Calculated properties

According to r2SCAN meta-GGA, Cr5Se6S2 in P-3m1 has an energy width of the hyperbolic regime of 0.00 eV, a chroma √(a*² + b*²) of 3, a perceptual lightness L* of 67, a CIE a* of 0.00, a b* of 3 and a lowest of the three principal plasma energies of 1.24 eV.
According to r2SCAN meta-GGA, HfTaC2 in R-3m has an energy width of the hyperbolic regime of 0.00 eV, a chroma √(a*² + b*²) of 11, a perceptual lightness L* of 58, a CIE a* of 9, a b* of -6 and a lowest of the three principal plasma energies of 6.35 eV.